We ran PET-MAD-S 1.6 (machine-learned potential) on rhombohedral Al5P2AsSb2 (space group R3m, no. 160) and found that its volume of the conventional unit cell (hexagonal axes) is 732.2 Å³ and its number of formula units Z is 3.

When tetragonal LuNi2B2C (space group I4/mmm, no. 139) is calculated with DFT-PBEsol, the volume of the conventional unit cell is 123.3 Å³ and the number of formula units Z is 2.

When orthorhombic AlBi2Se4 (space group Pbam, no. 55) is calculated with SG4, the volume of the conventional unit cell (14 atoms) is 346.3 Å³.

When BiInO2Se (space group I4mm) is calculated with SevenNet-l3i5 (machine-learned potential), the volume of the conventional unit cell (10 atoms) is 178.8 Å³.

We ran PET-MAD-S 1.6 (machine-learned potential) on orthorhombic Ta4CdC2P (space group Amm2, no. 38) and found that its volume of the conventional unit cell is 233.0 Å³ and its number of atoms in the cell is 16.

When rhombohedral CaSnSe2 (space group R-3m, no. 166) is calculated with DFT-PBEsol, the volume of the conventional unit cell (hexagonal axes, 12 atoms) is 315.2 Å³.

We ran SCAN on cubic Ag3PO4 and found that its volume of the conventional unit cell (16 atoms) is 215.8 Å³.

We ran rev-vdW-DF2 on triclinic NaSnBr3 (space group P1, no. 1) and found that its volume of the conventional unit cell (Z = 4) is 633.7 Å³.

We ran DFT-r2SCAN on tetragonal VNi8 (space group I4/mmm, no. 139) and found that its volume of the conventional unit cell (18 atoms) is 191.5 Å³.

We ran DFT-r2SCAN on BaZrP2 (space group R-3m) and found that its volume of the conventional unit cell (hexagonal axes) is 300.1 Å³, its number of atoms in the cell is 12 and its volume per atom is 25.01 Å³.

When tetragonal In2AlSb2As (space group I-4m2, no. 119) is calculated with PET-OMAD-S (machine-learned potential), the volume of the conventional unit cell is 366.4 Å³ and the number of atoms in the cell is 12.

When monoclinic PdCoGeSi (space group Pm, no. 6) is calculated with SevenNet-0 (machine-learned potential), the volume of the conventional unit cell (8 atoms) is 111.5 Å³.